NbCoGe [P6<sub>3</sub>mc] by HSE → unit-cell volume (6 atoms) 85.47 Å³
Ta2WGe2 [P4/mbm] by DFT-LDA → unit-cell volume (Z = 2) 155.1 Å³
Pd<sub>3</sub>Zn<sub>23</sub> [Pm] by r²SCAN → unit-cell volume 364.0 Å³, number of atoms in the cell 26
A15 Ti<sub>3</sub>Ir [Pm-3n] by HSE → unit-cell volume 123.8 Å³, number of formula units Z 2
Cs2La2CeSe6 [C2/m] by r2SCAN+rVV10 → unit-cell volume (22 atoms) 829.2 Å³
K<sub>2</sub>AgVS<sub>4</sub> [Fddd] by GGA-PBE → unit-cell volume 1761 Å³, number of atoms in the cell 64
CdTiTa [P4/nmm] by r²SCAN → unit-cell volume 111.4 Å³, number of atoms in the cell 6
MgCdZn<sub>2</sub>O<sub>4</sub> [I-4m2] by MACE-MPA-0 (machine-learned potential) → unit-cell volume 176.6 Å³, number of formula units Z 2
TiRhAl5 [P4/mmm] by HISS → unit-cell volume 110.4 Å³, number of atoms in the cell 7
HfCoSn [P-62m] by r²SCAN → unit-cell volume 155.1 Å³, number of atoms in the cell 9
BiSb<sub>4</sub>Te<sub>2</sub> [R-3m] by r2SCAN+D4 → unit-cell volume (hexagonal axes, Z = 3) 671.6 Å³
Ni<sub>6</sub>GaSi<sub>2</sub> [P-62m] by r²SCAN → unit-cell volume (9 atoms) 98.46 Å³, volume per atom 10.94 Å³
rock-salt BaSe [Fm-3m] by r2SCAN+rVV10 → unit-cell volume 288.6 Å³, number of formula units Z 4
HfTe [P4/nmm] by optB88-vdW → unit-cell volume 100.9 Å³, number of atoms in the cell 4, volume per atom 25.23 Å³
ZrTiTa<sub>12</sub>W<sub>2</sub> [Fm-3] by EAM (force field) → unit-cell volume 1191 Å³, number of formula units Z 4
BaYPt<sub>2</sub> [Pmmn] by r²SCAN → unit-cell volume (Z = 2) 208.6 Å³